Simulation summary

crystal & space group & method & unit cell volume (12 atoms) [Å³] \\
\hline
Hg₂ZnTe₃ & I4̄m2 & DFT-LDA & 375.7 \\